Calculated properties

| Formula | Space group | System | Theory | Remark | Result |
|---|---|---|---|---|---|
| rhombohedral Ge4As2Te7 | R-3m, rhombohedral | p-type conduction | r²SCAN+SOC | The undoped crystal's own electrons and holes change the coefficient by 10 μV/K or more up to 10¹⁸ per cm³ at 300 K, up to 10¹⁹ at 600 K and up to 10²⁰ at 900 K, and the second set's often at heavier doping and lower temperature too. Those values hang on the gap, and on giving electrons and holes the same relaxation time. r2SCAN can close a real gap | thermopower at 300 K for a doping level of 1e+19 cm⁻³ 110 μV K⁻¹; thermopower at 300 K for a doping level of 1e+21 cm⁻³ 32 μV K⁻¹ |
| P-1 In4Sn3O12(01-1) on P-3m1 ZrS2(0001) | - | - | r²SCAN+rVV10 with HSE06 band edges | - | valence-band offset (In4Sn3O12 minus ZrS2) -1.16 eV; conduction-band offset (In4Sn3O12 minus ZrS2) -0.06 eV |